Crystal & Symmetry & Functional & Remark & Net magnetic moment [μB/formula unit] \\
\hline
CrGaO8V2 & C2/m & rVV10 & another spin order may be lower & 3.0 \\